We ran r2SCAN on Mg$_{14}$HfSn (Amm2, orthorhombic) and found that its stiffness matrix element C$_{11}$ is 85.5 GPa, its stiffness matrix element C$_{12}$ is 23.2 GPa, its stiffness matrix element C$_{13}$ is 24.0 GPa, its stiffness matrix element C$_{22}$ is 92.8 GPa, its stiffness matrix element C$_{23}$ is 29.6 GPa and its stiffness matrix element C$_{33}$ is 84.1 GPa. We ran r2SCAN on Cr5C2Se (Cmmm) (remark: the magnetic order is undecided) and found that its maximum local magnetic moment is 3.62 μB, its saturation magnetization is 0.14 T and its magnitude of the spin polarisation P at the Fermi energy is 9 %. We ran r2SCAN on RaRuO$_4$ (I4$_1$/amd, tetragonal) and found that its net magnetic moment μ is 0.00 μB per atom. We ran r2SCAN on spinel Yb$_2$MgS$_4$(110) (outermost layer a half layer of YbS$_2$, subsurface YbMgS$_2$) and found that its work function is 5.12 eV. When a random alloy of Ni0.25Ca0.75Nb2O6 (Pbcn) is calculated with r²SCAN+U, the volume is 12.3 Å^3/atom. When CaNiIO$_6$ (P312, trigonal) is calculated with r2SCAN, the average Bader charge of Ca is 1.69 e, the average Bader charge of Ni is 1.48 e, the average Bader charge of I is 3.62 e and the average Bader charge of O is -1.13 e. We ran r²SCAN+rVV10 on melt-quenched amorphous 71SiO$_2$-21.3Li$_2$O-7.7Y$_2$O$_3$ (mol%) (remark: a learned potential made the glass) and found that its specific mass is 2.76 g/cm3. When amorphous In38Ga35Sn27 oxide is calculated with r2SCAN (remark: a learned potential made the glass), the low-frequency dielectric constant is 14.2. When YVB$_4$ (Pbam, orthorhombic) is calculated with r2SCAN, the number of electrons in occupied 4d states per Y atom is 2.1, the normalized first moment of the occupied Y 4d projected density of states about E$_F$ is -3.55 eV, the number of electrons in occupied 3d states per V atom is 3.8, the normalized first moment of the occupied V 3d projected density of states about E$_F$ is -2.21 eV, the number of electrons in occupied 2p states per B atom is 2.5 and the normalized first moment of the occupied B 2p projected density of states about E$_F$ is -4.07 eV. When magnesium hexafluorostannate (MgSnF$_6$) (R-3, rhombohedral) is calculated with HSE06, the volume is 14.5 Å^3/atom. We ran r2SCAN on V$_{\mathrm{Cd}}^{×}$ in BaCd$_2$P$_2$ (P-3m1, trigonal) and found that its net moment change per monovacancy (ΔM$_{vac}$) is 0.00 μB. We ran GW (G₀W₀@HSE06) on ordered PbS$_{0.4}$Se$_{0.6}$ (I4/mmm, tetragonal) (+1.5% (001) biaxial strain) and found that its calculated band gap is 0.88 eV. When Ca$_2$MgPt$_2$Al$_3$ (Cm, monoclinic) is calculated with r2SCAN, the plasma frequency is 4.16 eV, the RMS Fermi velocity is 5.57 ×10⁵ m/s, the ρλ is 16.9 ×10⁻¹⁶ Ω m², the minimum plasma energy ħω_p is 3.10 eV, the maximum plasma energy ħω_p is 4.90 eV and the ρ$_{0λ}$ along the best axis is 12.3 ×10⁻¹⁶ Ω m². When P63/mmc WSe2(0001) on P2/c YTaO4(001) is calculated with r²SCAN+rVV10, the work of separation W$_{sep}$ is 0.33 J/m², the shortest distance across the interface is 3.07 Å and the interface dipole Δ is -0.15 eV. When CoAuCuBi$_3$ (P-3m1, trigonal) (-1.6% (11-20) biaxial strain) is calculated with PBEsol+DMFT, the long-time d-shell moment in the paramagnet (maximum over sites) is 0.337 μB, the largest instantaneous d-shell moment m$_{inst}$ is 1.417 μB and the quasiparticle mass enhancement factor m*/m$_b$ is 1.362. We ran r2SCAN on Mg$_2$FeIrGe$_2$ (Ibam, orthorhombic) and found that its bulk resistivity times mean free path along the axis where the product is largest is 89.1 ×10⁻¹⁶ Ω m². We ran r2SCAN on Sc$_3$AlC (Cmmm, orthorhombic) and found that its average DOS within approximately ±0.2 eV of the Fermi level is 0.549 states/eV per atom. When La$_3$P$_2$S (P-3m1, trigonal) is calculated with PBEsol+D3(BJ), the average DOS within approximately ±0.2 eV of the Fermi level is 0.293 states/eV per atom. When BaBiAs (P2$_1$/m, monoclinic) is calculated with r²SCAN+rVV10, the smallest arsenic–arsenic separation d$_{min}$ is 2.55 Å, the smallest bismuth–bismuth separation d$_{min}$ is 3.04 Å and the shortest Ba–As bond length is 3.44 Å. We ran r2SCAN on SrRu$_2$O$_6$ (Pnma, orthorhombic) and found that its volumetric mass density is 5.78 g/cm3, its E$_{hull}$ (compound itself excluded from the hull) is 20 meV/atom and its E$_{coh}$ per atom is 5.14 eV per atom. We ran r2SCAN on KHSiO$_3$ (Cmce, orthorhombic) and found that its average Bader charge of K is 0.88 e, its average Bader charge of H is 0.65 e, its average Bader charge of Si is 3.32 e and its average Bader charge of O is -1.62 e. When Ca2CoOsO6 (I4/m) is calculated with HSE06 (remark: doubtful), the maximum local spin moment is 1.976 μB. We ran HSE06 on Cs$_8$O(N$_3$)$_3$(SeO$_4$)F (P1, triclinic) and found that its calculated smallest valence-to-conduction band separation at the same k-point is 3.15 eV and its calculated band gap with SOC is 3.14 eV. When C$_{18}$H$_{14}$BrN$_3$O$_2$ (P-1, triclinic) is calculated with r²SCAN+rVV10, the average Bader charge of C is 0.23 e, the average Bader charge of H is 0.08 e, the average Bader charge of O is -1.22 e, the average Bader charge of N is -0.91 e and the average Bader charge of Br is -0.05 e.